Computed values

We ran DFT (LDA) on CoCu (#221) and found that its enthalpy of formation is 0.27 eV per atom. We ran r2SCAN+rVV10 on carbon (C) (#166) and found that its ε′(633 nm) is 4.5 and its ε″(633 nm) is 5.6. When InAl4N2P3 (#160) is calculated with vdW-DF3-opt2, the enthalpy of formation is -0.57 eV per atom. When Ti2ZrS4Se2 (#156) is calculated with HSE06+D3(BJ), the average volume per atom is 19.7 A^3/atom.